Simulation summary

According to optPBE-vdW, Ca2NiAuIn4 (space group Amm2, No. 38) has a formation energy of -0.5 eV/atom.